First-principles data

r2SCAN gives HfNi2OsB2 in P6222 a total spin moment per formula unit of 0.00 μB. HSE06 gives Mg3Si2S6 in P-31c a total magnetic moment per formula unit of 0.00 μB. PBE gives Bi4Pt3Th3 in I-43d a total spin moment per formula unit of 0.00 μB. PBEsol+SOC gives Hf3VC2Si2 in P3m1 a net magnetic moment of 0.39 μB per formula unit. PBEsol predicts that Co3PO7 in R3m (remark: not the ground state) has a total spin moment per formula unit of 1.77 μB. BLYP predicts that FeRhSi2 in P4/mmm (remark: another spin order may be lower) has a total magnetic moment of 0.97 μB per formula unit. r2SCAN gives LiOs3Si3Zr2 in Amm2 a total magnetic moment of 0.00 μB per formula unit. r2SCAN gives Bh-ordered CoPt a total magnetic moment per formula unit of 2.30 μB. rev-vdW-DF2 gives HfS6VZr in P3m1 (remark: another spin order may be lower) a net magnetic moment of 1.01 μB/formula unit. PBEsol predicts that ZnMnTe2 in Cm has a magnetic moment per formula unit of 0.00 μB. HSE06 predicts that barium chromate(V) (Ba3Cr2O8) in R-3m (remark: in its own antiferromagnetic order) has a total magnetic moment of 0.00 μB/formula unit. r2SCAN predicts that As32Be16FeGe8Sn7 in P-4 has a magnetic moment of 4.04 μB per formula unit. r2SCAN predicts that Cu2Hg2S3 in C2 has a total spin moment of 0.00 μB/formula unit. r2SCAN predicts that NaO6ReSi in C2/c has a total magnetic moment per formula unit of 0.00 μB. HSE06 predicts that AlLa2MnO6 in P4/mmm (remark: other calculations of this phase find no net moment) has a total spin moment of 4.0 μB per formula unit. r2SCAN gives BiK2NbO6 in Pmc21 a total magnetic moment of 0.00 μB per formula unit. r2SCAN gives La2Al3 in Cmcm a net magnetic moment of 0.00 μB/formula unit. r2SCAN+rVV10 predicts that CFN2Pr in Cmcm (remark: 4f moments left out) has a magnetic moment per formula unit of 0.00 μB. revPBE+D3 gives CsMnBr3 in P63/mmc (remark: D3 may have made this false; in its own antiferromagnetic order) a net magnetic moment of 0.00 μB/formula unit. r2SCAN+rVV10 gives silicon monotelluride (SiTe) in R3m a magnetic moment per formula unit of 0.00 μB. PBEsol predicts that Co2PdSc3 in P4/mmm has a magnetic moment of 0.43 μB per formula unit. PBEsol+SOC gives CoAg6Al in P4/mmm a total spin moment of 0.00 μB per formula unit. r2SCAN gives Ca2CuSi in Amm2 a net moment of 0.1 μB/formula unit. r2SCAN gives FeSi2Ti in Pbam a total magnetic moment of 0.00 μB per formula unit. r2SCAN+D4 gives C4N4S4 in P-1 a net moment of 0.00 μB/formula unit. r2SCAN gives BaF6OSc2 in Amm2 a magnetic moment of 0.00 μB/formula unit. r2SCAN+rVV10 gives Cu2S2SnTe in Cmc21 a total magnetic moment of 0.00 μB/formula unit. r2SCAN+rVV10 gives rock-salt vanadium mononitride (remark: in its own antiferromagnetic order) a magnetic moment per formula unit of 0.00 μB. v2-sregTM predicts that FeNb2 in I4/mmm has a magnetic moment per formula unit of 0.81 μB. r2SCAN predicts that MgRhBi in F-43m has a total magnetization of 0.00 μB per formula unit. r2SCAN predicts that MgRuAlB6 in Pbam has a net magnetic moment of 0.00 μB/formula unit. r2SCAN predicts that O6Sr2TeV in R-3m has a net magnetic moment of 0.00 μB/formula unit.